With SevenNet-l3i5 (machine-learned potential), we obtain for Lu$_2$C$_2$O$_7$ [C2/m, No. 12] a cell volume V of 231.9 Å³ and a number of atoms in the cell of 22. With GGA-PBE, we obtain for LiIrIn2 [Fm-3m] a volume of the unit cell (16 atoms) of 279.4 Å³. Calculations on barium difluoride [P6$_3$/mmc, No. 194] with r²SCAN yield a unit cell volume of 100.9 Å³, a number of atoms in the cell of 6 and a volume per atom of 16.81 Å³. Calculations on SrIrGe$_2$ [Cmcm, No. 63] with r²SCAN yield a unit cell volume of 340.6 Å³ and a number of formula units Z of 4.